compound & space group & case & theory & magnetic ions' share of the states at the poorer edge of the gap by DMFT, taken as 0 if there is no gap or a wide band sets it [%] \\
\hline
YFeCuGe₂ & No. 11 & double counting: fixed, bands: r2scan, kelvin: 600 & r2SCAN+DMFT at 600 K with a fixed double counting & 0.00 \\
spinel MgTi2S4 & Fd-3m & double counting: fixed, bands: r2scan, kelvin: 600 & r2SCAN+DMFT at 600 K with a fixed double counting & 0.00 \\